{"formula": "tetragonal LaAu2InAl", "sg": "P4/nmm", "xc": "r2SCAN", "modulus of elasticity in shear [GPa]": 31.0, "Young's modulus [GPa]": 83.8, "Poisson ratio (ν)": 0.35, "density ρ [g/cc]": 10, "bulk modulus B [GPa]": 94.1, "universal elastic anisotropy index": 0.44}
{"formula": "monoclinic KAuS", "sg": "C2/m", "xc": "HSE06", "calculated minimum direct band gap [eV]": 2.66, "calculated energy gap including spin-orbit interaction [eV]": 2.51}
{"formula": "L12 Ni3Fe", "sg": "Pm-3m", "case": "Re substituting for Ni, 1 in 24", "xc": "HSE06", "D(E) averaged from about 0.4 eV below to about 0.4 eV above E_F [states/eV per atom]": 0.215, "spin polarization P close to the Fermi level [%]": 20.50, "max. atomic spin moment m_s [Bohr magnetons]": 3.521}
{"formula": "Te", "sg": "R-3", "case": "at 1 GPa", "xc": "WC", "softest optical mode frequency at q = 0 (negative if unstable) [1/cm]": 66.79}
{"formula": "CsCl-type CoGa", "xc": "r2SCAN", "rate of change of the top mode's frequency with pressure [cm-1/GPa]": 2.9, "mode Grüneisen parameter γ of the highest optical phonon": 2.16, "lowest mode gamma of vibrations at 50 cm-1 or higher": 2.16, "bulk modulus (K) [GPa]": 183}
{"formula": "rhombohedral ordered HgTe0.8S0.2", "sg": "R3m", "case": "p-type carriers", "xc": "r2SCAN + SOC", "remark": "The undoped crystal's own electrons and holes change the coefficient by 10 μV/K or more up to 10¹⁹ per cm³ at 300 K, up to 10²⁰ at 600 K and up to 10²⁰ at 900 K, and the second set's often at heavier doping and lower temperature too. Those values, of which some even have their sign reversed, hang on the gap, and on giving electrons and holes the same relaxation time. r2SCAN usually makes a gap too narrow", "absolute Seebeck coefficient S(T = 900 K) at doping level N = 1e+19 cm⁻³ [μV K⁻¹]": 15, "absolute Seebeck coefficient S(T = 900 K) at doping level N = 1e+20 cm⁻³ [μV K⁻¹]": 117, "absolute Seebeck coefficient S(T = 900 K) at doping level N = 1e+21 cm⁻³ [μV K⁻¹]": 78}
{"formula": "orthorhombic ZrZnSi", "sg": "Pnma", "xc": "r2SCAN", "C_abs/V of a small sphere in water (400–700 nm) [μm²/μm³]": 12, "C_abs/V of a small sphere in water (700–1350 nm) [μm²/μm³]": 4.7}
{"formula": "tetragonal Ba2GaMoO6", "sg": "I4/mmm", "xc": "r2SCAN+U", "calculated band gap [eV]": 1.02}
{"formula": "CrGa4", "sg": "Im-3m", "case": "electrons", "xc": "r2SCAN + SOC", "remark": "The undoped crystal's own electrons and holes change the coefficient by 10 μV/K or more up to 10²⁰ per cm³ at 300 K, up to 10²⁰ at 600 K and up to 10²⁰ at 900 K, and the second set's often at heavier doping and lower temperature too. Those values, of which some even have their sign reversed, hang on the overlap, and on giving electrons and holes the same relaxation time. HSE06 gives these bands no gap", "absolute Seebeck coefficient S(T = 300 K) at doping level N = 1e+18 cm⁻³ [μV K⁻¹]": 19, "absolute Seebeck coefficient S(T = 300 K) at doping level N = 1e+19 cm⁻³ [μV K⁻¹]": 18, "absolute Seebeck coefficient S(T = 300 K) at doping level N = 1e+20 cm⁻³ [μV K⁻¹]": 14, "absolute Seebeck coefficient S(T = 300 K) at doping level N = 1e+21 cm⁻³ [μV K⁻¹]": -18}
{"formula": "cubic Ba4Bi3ZnO12", "sg": "Im-3m", "xc": "r2SCAN", "Zn 3d orbital occupancy per atom": 9.9, "DOS-weighted average of E − E_F over occupied Zn 3d states [eV]": -5.84, "O 2p orbital occupancy per atom": 5.1, "DOS-weighted average of E − E_F over occupied O 2p states [eV]": -3.11}
{"formula": "monoclinic Mg2Hg2BeZn3S8", "sg": "Pm", "xc": "PBEsol", "optical absorption threshold at 10 per micron [eV]": 2.888, "R at 589 nm [%]": 22.11, "index of refraction n for 589 nm light": 2.754, "Im(ñ) at 589 nm": 0.226, "index of refraction n for 193 nm light": 2.543, "Im(ñ) at 193 nm": 1.890}
{"formula": "orthorhombic Pb3Ho2Sn3S12", "sg": "Pmc2_1", "xc": "r2SCAN", "stiffness coefficient c11 [GPa]": 108, "stiffness coefficient c12 [GPa]": 35.8, "stiffness coefficient c13 [GPa]": 34.8, "stiffness coefficient c22 [GPa]": 90.4, "stiffness coefficient c23 [GPa]": 36.5, "stiffness coefficient c33 [GPa]": 92.9}
{"formula": "orthorhombic SrAuGa2Sn", "sg": "Imm2", "xc": "r2SCAN", "λ_dip (reflectance) [nm]": 520, "reflectivity at the dip wavelength [%]": 53}
{"formula": "tetragonal ScHfFe2", "sg": "P4/mmm", "xc": "r2SCAN + SOC", "magnetocrystalline anisotropy coefficient [MJ/m³]": -4.70, "E_MAE [meV per magnetic atom]": -0.96}
{"formula": "cubic La3SnO", "sg": "Pm-3m", "xc": "r2SCAN+rVV10", "bulk elastic modulus [GPa]": 78}
{"formula": "monoclinic BaMo3(BO3)4", "sg": "C2", "xc": "r2SCAN+U", "maximum phonon frequency [1/cm]": 1448, "highest long-wavelength LO phonon frequency ω_LO [1/cm]": 1448, "average phonon frequency ⟨ω⟩ [1/cm]": 515, "Debye characteristic temperature from the first moment of the phonon spectrum [K]": 989, "largest frequency gap in the phonon band structure [1/cm]": 174, "zero-point energy (ZPE) [meV atom⁻¹]": 95.9}
{"formula": "cubic La3GaO", "sg": "Pm-3m", "xc": "r2SCAN", "bulk elastic modulus [GPa]": 73}
{"formula": "trigonal Li2Ba3TaO6", "sg": "P-3m1", "xc": "r2SCAN", "mean atoms-in-molecules (AIM) basin volume for Li [Å3]": 3.6, "mean atoms-in-molecules (AIM) basin volume for Ba [Å3]": 31.4, "mean atoms-in-molecules (AIM) basin volume for Ta [Å3]": 8.8, "mean atoms-in-molecules (AIM) basin volume for O [Å3]": 15.9}
{"formula": "orthorhombic Ba6NaCd2In3", "sg": "Immm", "case": "ε_biax = -1% in the (010) plane", "xc": "PBEsol", "D(E) averaged from about 0.4 eV below to about 0.4 eV above E_F [states/eV per atom]": 0.789, "strain energy E_s [meV atom⁻¹]": 0.786, "⟨σ_∥⟩ (tension positive) [GPa]": -0.349}
{"formula": "amorphous Ge31Te31As25Sb13", "xc": "r2SCAN+rVV10", "remark": "a learned potential made the glass; this method failed its lab check; its conductivities tend to be low", "κ_AF at 100 K [W m⁻¹ K⁻¹]": 0.149, "κ_AF at 150 K [W m⁻¹ K⁻¹]": 0.157, "κ_AF at 200 K [W m⁻¹ K⁻¹]": 0.160, "κ_AF at 250 K [W m⁻¹ K⁻¹]": 0.162, "κ_AF at 400 K [W m⁻¹ K⁻¹]": 0.163, "κ_AF at 500 K [W m⁻¹ K⁻¹]": 0.164}
{"formula": "junction between β-Ga1.5Al0.5O3 and β-Ga0.75Al1.25O3 on β-Al0.75Ga1.25O3(−201)", "xc": "a dielectric-dependent hybrid + SOC", "remark": "this method failed a lab check: barrier for holes", "valence band discontinuity ΔE_v (positive if higher in β-Ga1.5Al0.5O3) [eV]": 0.239}
{"formula": "orthorhombic Ba2MgAg", "sg": "Cmcm", "xc": "r2SCAN", "C_abs/V of a small sphere in water (400–700 nm) [μm²/μm³]": 33, "C_abs/V of a small sphere in water (700–1350 nm) [μm²/μm³]": 7.0}
{"formula": "orthorhombic Y6Ru5Zn", "sg": "Cmmm", "xc": "r2SCAN", "interband part of Im ε(ω) at a photon energy of 3 eV": 12, "interband part of Im ε(ω) at a photon energy of 5 eV": 9.0}
{"formula": "Ag4Au3Sn2", "sg": "C2/m", "xc": "r2SCAN", "principal EFG component V_zz at the Sn site [×10²¹ V/m²]": 1.05}